First-principles data

Calculations on CaPb3 (space group Pm-3m) with HSE06 with spin–orbit coupling yield an intrinsic conductivity per unit relaxation time (σ/τ) at T = 300 K of 280 ×10¹⁸ per Ω m s, an intrinsic conductivity per unit relaxation time (σ/τ) at T = 600 K of 290 ×10¹⁸ per Ω m s and an intrinsic conductivity per unit relaxation time (σ/τ) at T = 900 K of 320 ×10¹⁸ per Ω m s.

With r²SCAN with spin–orbit coupling, we obtain for Ba2MgBi2 (space group Cmc21) (remark: The undoped crystal's own electrons and holes change the coefficient by 10 μV/K or more up to 10¹⁸ per cm³ at 600 K and up to 10¹⁹ at 900 K, and the second set's often at heavier doping and lower temperature too. Those values hang on the gap, and on giving electrons and holes the same relaxation time. r2SCAN usually makes a gap too narrow. HSE06 gives these bands a gap of 0.47 eV) an intrinsic electrical conductivity in the a direction divided by the relaxation time at 300 K of 0.00017 ×10¹⁸ per Ω m s, an intrinsic electrical conductivity in the a direction divided by the relaxation time at 600 K of 0.055 ×10¹⁸ per Ω m s, an intrinsic electrical conductivity in the a direction divided by the relaxation time at 900 K of 0.50 ×10¹⁸ per Ω m s, an intrinsic b-axis conductivity per unit relaxation time (σb/τ) at T = 300 K of 7.1e-05 ×10¹⁸ per Ω m s, an intrinsic b-axis conductivity per unit relaxation time (σb/τ) at T = 600 K of 0.019 ×10¹⁸ per Ω m s and an intrinsic b-axis conductivity per unit relaxation time (σb/τ) at T = 900 K of 0.15 ×10¹⁸ per Ω m s.

Calculations on hexagonal ZnCaGe (space group P-6m2) with r²SCAN with spin–orbit coupling (remark: The undoped crystal's own electrons and holes change the coefficient by 10 μV/K or more up to 10²¹ per cm³ at 300 K, up to 10²¹ at 600 K and up to 10²¹ at 900 K, and the second set's often at heavier doping and lower temperature too. Those values, of which some even have their sign reversed, hang on the overlap, and on giving electrons and holes the same relaxation time. r2SCAN can close a real gap. HSE06 gives these bands no gap) yield an intrinsic electrical conductivity in the a direction divided by the relaxation time at 300 K of 130 ×10¹⁸ per Ω m s, an intrinsic electrical conductivity in the a direction divided by the relaxation time at 600 K of 130 ×10¹⁸ per Ω m s, an intrinsic electrical conductivity in the a direction divided by the relaxation time at 900 K of 140 ×10¹⁸ per Ω m s, an intrinsic electrical conductivity in the c direction divided by the relaxation time at 300 K of 34 ×10¹⁸ per Ω m s, an intrinsic electrical conductivity in the c direction divided by the relaxation time at 600 K of 31 ×10¹⁸ per Ω m s and an intrinsic electrical conductivity in the c direction divided by the relaxation time at 900 K of 28 ×10¹⁸ per Ω m s.

Calculations on monoclinic diantimony trisulfide (Sb2S3) (space group C2/m) with HSE06 with spin–orbit coupling yield a ratio of electrical conductivity to relaxation time along the highest-conductivity axis at 900 K without doping of 0.00052 ×10¹⁸ per Ω m s, a second-highest principal conductivity over scattering time at 900 K without doping of 0.00027 ×10¹⁸ per Ω m s and an undoped σ/τ along the least conducting axis at 900 K of 0.00023 ×10¹⁸ per Ω m s.

Calculations on tetragonal ordered Hg0.5Zn0.5Se (space group I-42d) with r²SCAN with spin–orbit coupling (remark: The undoped crystal's own electrons and holes change the coefficient by 10 μV/K or more up to 10¹⁸ per cm³ at 600 K and up to 10¹⁹ at 900 K, and the second set's often at heavier doping and lower temperature too. Those values, of which some even have their sign reversed, hang on the gap, and on giving electrons and holes the same relaxation time. r2SCAN usually makes a gap too narrow. HSE06 gives these bands a gap of 0.92 eV) yield an intrinsic conductivity per unit relaxation time (σ/τ) at T = 300 K of 0.00055 ×10¹⁸ per Ω m s, an intrinsic conductivity per unit relaxation time (σ/τ) at T = 600 K of 0.072 ×10¹⁸ per Ω m s and an intrinsic conductivity per unit relaxation time (σ/τ) at T = 900 K of 0.44 ×10¹⁸ per Ω m s.

Calculations on HgZnTe2 (space group Pmn21) with r²SCAN with spin–orbit coupling (remark: The undoped crystal's own electrons and holes change the coefficient by 10 μV/K or more up to 10¹⁸ per cm³ at 600 K and up to 10¹⁹ at 900 K, and the second set's often at heavier doping and lower temperature too. Those values, of which some even have their sign reversed, hang on the gap, and on giving electrons and holes the same relaxation time. r2SCAN usually makes a gap too narrow. HSE06 gives these bands a gap of 0.69 eV) yield an intrinsic conductivity per unit relaxation time (σ/τ) at T = 600 K of 0.11 ×10¹⁸ per Ω m s and an intrinsic conductivity per unit relaxation time (σ/τ) at T = 900 K of 0.51 ×10¹⁸ per Ω m s.

With r²SCAN with spin–orbit coupling, we obtain for monoclinic disilver telluride (remark: The undoped crystal's own electrons and holes change the coefficient by 10 μV/K or more up to 10²⁰ per cm³ at 300 K, up to 10²⁰ at 600 K and up to 10²⁰ at 900 K, and the second set's often at heavier doping and lower temperature too. Those values hang on the overlap, and on giving electrons and holes the same relaxation time. r2SCAN can close a real gap. HSE06 gives these bands a gap of 0.03 eV) an intrinsic conductivity per unit relaxation time (σ/τ) at T = 300 K of 3.2 ×10¹⁸ per Ω m s, an intrinsic conductivity per unit relaxation time (σ/τ) at T = 600 K of 5.9 ×10¹⁸ per Ω m s and an intrinsic conductivity per unit relaxation time (σ/τ) at T = 900 K of 9.1 ×10¹⁸ per Ω m s.

With r²SCAN with spin–orbit coupling, we obtain for trigonal elemental selenium (space group P3121) (remark: The undoped crystal's own electrons and holes change the coefficient by 10 μV/K or more up to 10¹⁸ per cm³ at 900 K, and the second set's often at heavier doping and lower temperature too. Those values hang on the gap, and on giving electrons and holes the same relaxation time. r2SCAN usually makes a gap too narrow. HSE06 gives these bands a gap of 1.54 eV) an intrinsic conductivity per unit relaxation time (σ/τ) at T = 600 K of 0.00051 ×10¹⁸ per Ω m s and an intrinsic conductivity per unit relaxation time (σ/τ) at T = 900 K of 0.026 ×10¹⁸ per Ω m s.